DFT results

crystal	space group	theory	result	measured
Tl$_{2}$CuHgBr$_{6}$	C2/m, monoclinic	r2SCAN+U+rVV10	E_above_hull 28 meV atom⁻¹; mass density 6.25 g/cc; ΔE$_{f}$ with SOC -0.628 eV/atom	-
Cu6Zn3As4S12	R3	r2SCAN	E_above_hull 32 meV atom⁻¹; cohesive energy per atom 3.42 eV/atom; mass density 4.40 g/cc	density = 4.38 g/cm³ (hexagonal, calculated from X-ray cell)
Ca$_{2}$SnBr$_{6}$	R-3m, rhombohedral	r2SCAN+rVV10	E_above_hull 19 meV atom⁻¹; cohesive energy per atom 3.66 eV/atom; mass density 3.83 g/cc; ΔE$_{f}$ with SOC -1.784 eV/atom	-
TiNiGe half-Heusler	-	r2SCAN	E_above_hull 0.0 meV atom⁻¹; cohesive energy per atom 5.15 eV/atom; mass density 6.71 g/cc	TiNiGe (NiTiSi type, Pnma): density = 7.11 g/cm³ (293 K, X-ray density, X-ray diffraction)
Sr$_{3}$YbI$_{8}$	Cm, monoclinic	r2SCAN+rVV10	E_above_hull 39 meV atom⁻¹; cohesive energy per atom 3.50 eV/atom; mass density 4.84 g/cc; ΔE$_{f}$ with SOC -1.827 eV/atom	-
MnP$_{4}$O$_{12}$	Pbcn, orthorhombic	r2SCAN+U	E_above_hull 32 meV atom⁻¹; mass density 2.72 g/cc	-
C$_{30}$H$_{26}$F$_{8}$S$_{2}$	P-1, triclinic	r2SCAN+rVV10	E_above_hull 197 meV atom⁻¹; cohesive energy per atom 4.92 eV/atom; mass density 1.64 g/cc	-
Rb2CdVCl6	Fm-3m	r2SCAN+U+rVV10	E_above_hull 33 meV atom⁻¹; mass density 3.48 g/cc	-